First-principles data

rhombohedral Al₄C₃
functional: G₀W₀@r2SCAN, before the exciton
calculated G0W0 band gap without excitonic effects: 2.40 eV